DFT results

LiHf15Ge16 in Cm, no spin by DFT (r2SCAN) → density 11.01 g/cm³, cohesive energy 5.62 eV/atom, states at Fermi level 0.355 per eV per atom
Al4P2AsSb in P-42m by TASK → mean electron effective mass 0.26 electron masses
AlGaZnS2O2 in C2, (001) in-plane biaxial strain of +1% by MACE-MPA-0 (machine-learned potential) → lowest optical phonon at the zone centre (negative if imaginary) 82.15 cm⁻¹
GaPO4(01−12) (berlinite structure) with a Cu(001) overlayer by r2SCAN+rVV10 with HSE06 band edges → electron barrier 1.55 eV
IrRhCa2O6 in C2/m by hybrid DFT (HSE06) → calculated gap of one spin 3.62 eV
Ga6Cu3Co in P3m1 by DFT (r2SCAN) → colour CIELAB (L*) 80, colour CIELAB (a*) 5, colour CIELAB (b*) -1, colour CIELAB (C*) 5
SnCaSr2Te4 in P2/m by r2SCAN+rVV10 → shear modulus 24.1 GPa, Young's modulus 60.2 GPa, Poisson ratio 0.25, density 5.05 g/cm³, hydrostatic bulk modulus 39.9 GPa, universal anisotropy index 1.4
Ba2Hf3O8 in C2/m, electrons by r2SCAN with spin–orbit coupling → highest power factor over relaxation time (300 K) 11 ×10¹⁰ W/(m K² s), highest power factor over relaxation time (600 K) 27 ×10¹⁰ W/(m K² s), highest power factor over relaxation time (900 K) 41 ×10¹⁰ W/(m K² s)
CuSc3N in Pm-3m by DFT (r2SCAN) → net magnetic moment 0.24 μB per atom
AlFe5 in C2/m by r2SCAN with spin–orbit coupling → magnetic anisotropy field 0.19 T, magnetic hardness parameter 0.21, bound on the energy product 270 kJ/m³, spin magnetisation 2.02 T
Mg6CdZnO8 in P4/mmm, Al on Zn's site, in the growth that favours it most by r2SCAN with HSE06 band edges (remark: further charges may be stable) → formation energy with Fermi level at valence band top (charge +1) -1.33 eV, formation energy with Fermi level at valence band top (charge 0) 1.61 eV
rock-salt magnesium selenide, Fe on the Mg site by r2SCAN with HSE06 band edges → zero phonon line (electron capture at charge +1) 1.78 eV, relaxation energy (electron capture at charge +1) 0.38 eV, mean phonon energy (electron capture at charge +1) 32 meV, lower bound on the Huang Rhys factor (electron capture at charge +1) 11.8, classical barrier to nonradiative capture (electron capture at charge +1) 1.27 eV, emission peak if radiative (electron capture at charge +1) 1.40 eV
Cu3KCs2P2 in R-3m by r2SCAN+rVV10 → hole mass (in the ab plane) 1.6 m_e, hole mass (along c) 1.2 m_e
CuNi3Co4 in I4/mmm by DFT (PBEsol) → phonon-limited resistivity at 300 K along the best direction 2.30 μΩ cm, mean spin polarisation of a current that phonons alone scatter 89 %, size of the mean spin polarisation of a current that phonons alone scatter 89 %, largest spin polarisation along any direction of a current that phonons alone scatter 89 %
Re2ThLa2N6 in I4/mmm by DFT (r2SCAN) → reflectance (450 nm) 31 %, reflectance (550 nm) 29 %, reflectance (633 nm) 38 %, reflectance (650 nm) 44 %
SrZnO2 in P3121 by DFT (r2SCAN) → vibrational free energy (50 K) 49 meV/atom, vibrational free energy (100 K) 46 meV/atom, vibrational free energy (200 K) 32 meV/atom, vibrational free energy (298 K) 9 meV/atom, vibrational free energy (600 K) -102 meV/atom, vibrational free energy (1000 K) -305 meV/atom